Ti2SrBaO6 [P4mm] was studied in rigid-ion Morse (force field) (remark: doubtful), where its cell volume V equals 124.5 Å³ and its number of atoms in the cell equals 10. Within r2SCAN+rVV10, RhLiCs2I6 [P-3m1] is found to have a unit-cell volume (Z = 1) of 376.6 Å³ and a volume per atom of 37.66 Å³. K3CsP2O6F2 [Pmn21] was studied in SevenNet-0 (machine-learned potential), where its unit cell volume equals 524.7 Å³ and its number of formula units Z equals 2. Within r2SCAN+SOC, CaPdAl [P4/nmm] is found to have a unit cell volume of 128.6 Å³ and a number of formula units Z of 2. orthorhombic PdSi was studied in DFT-PBE, where its cell volume equals 121.0 Å³, its number of formula units Z equals 4 and its volume per atom equals 15.12 Å³. InGaSb2 [P3m1] was studied in DFT-PBE, where its cell volume V equals 265.0 Å³, its number of formula units Z equals 2 and its volume per atom equals 33.13 Å³. ZrSiC2 [P63mc] was studied in PET-MAD-S 1.6+D3(BJ) (machine-learned potential), where its volume of the unit cell equals 106.5 Å³, its number of formula units Z equals 2 and its volume per atom equals 13.31 Å³. Within SCAN, rock-salt ZrN is found to have a unit-cell volume of 95.66 Å³ and a number of formula units Z of 4.